Computed values

Ca3AgAl5 (P-3m1) by DFT-PBEsol -> density 3.23 g/cm³, states at Fermi level 0.47 per eV per atom
Ba2LaTaO6 (I4/m) by hybrid DFT (HSE06) -> calculated band gap 5.11 eV
antifluorite Na<sub>2</sub>Te by DFT-PBEsol -> elastic constant C44 11.86 GPa, Poisson's ratio (Hill average) 0.263, longitudinal speed of sound in a polycrystal 3.415 km/s, transverse speed of sound in a polycrystal 1.936 km/s, elastic Debye temperature 202.3 K
Heusler Pd<sub>2</sub>TiSn by r2SCAN+rVV10 -> density 9.64 g/cm³, cohesive energy 4.95 eV/atom, states at Fermi level 0.57 per eV per atom
CdPbS<sub>2</sub> (P-4m2, #115) by DFT-PBEsol -> electron effective mass 0.35 electron masses
CsLi<sub>2</sub>LaAs<sub>2</sub> (P-3m1, #164) by DFT (r2SCAN) -> density 4.39 g/cm³, energy above competing phases 5 meV/atom, cohesive energy 3.33 eV/atom
BaSbCl (P2<sub>1</sub>/m, #11), spin polarisation off by HSEsol -> calculated band gap 0.00 eV
HfZrO4 (Pmmn), -0.75% biaxial strain in the (001) plane by DFT-PBEsol (remark: doubtful) -> hole mass (harmonic mean over directions) 1.204 m_e
TaMoS<sub>4</sub> (Pmmn, #59), 2D sheet, layer count 2 by r2SCAN+rVV10 -> cleavage energy 0.40 J/m²
YCo2Ga3 (P6/mmm), no spin by DFT (r2SCAN) -> density 7.54 g/cm³, cohesive energy 4.07 eV/atom, states at Fermi level 0.91 per eV per atom
HgAs<sub>2</sub>O<sub>6</sub> (P6<sub>3</sub>/mcm, #193) by an optimally tuned hybrid (PBE-based, with a spin-orbit correction) -> calculated excess of the least direct gap over the band gap, by the optimally tuned hybrid 0.00 eV
HfZr<sub>2</sub>Se<sub>6</sub> (R-3, #148), 2D sheet, layer count 2 by r2SCAN+D3(BJ) -> cleavage energy 0.36 J/m²